Computed values

Calculations on B2S2O9 (C2) with r2SCAN and r2SCAN+rVV10 (remark: signs depend on the cell's orientation) yield a 63 component of the linear electro-optic tensor r of -0.26 pm/V and a 52 component of the linear electro-optic tensor r of -0.26 pm/V. With r2SCAN+DMFT at 600 K with a fixed double counting, we obtain for PtCo4 (I4/m) a magnetic-ion character at the poorer band edge in DMFT, set to 0 if gapless or if a wide band determines the gap of 0.00 %.